compound & symmetry & measured & functional & computed band gap E$_{g}$ [eV] \\
\hline
Na3CaYTe4 & P-43m & - & optB88-vdW & 2.20 \\
trigonal Cd2 S1 Te1 & P3m1 & - & HSE06 & 0.89 \\
wolframite-type InVO$_{4}$ & - & - & r2SCANh & 2.83 \\
tetragonal In1 Mg2 Rh3 & P4/mmm & - & r2SCAN & 0.00 \\
monoclinic As2 O3 & P2$_{1}$ & As2 O3 (phase not stated): band gap 4.0 eV & HSE06 & 4.31 \\
orthorhombic Al10 Lu1 Os2 & Cmcm & - & r2SCAN & 0.00 \\
monoclinic C$_{6}$H$_{8}$N$_{4}$O$_{4}$ & Cc & - & HSE06 & 3.77 \\
trigonal Al2 H2 Sr1 & P$\bar{3}$m1 & - & HSE06 & 0.00 \\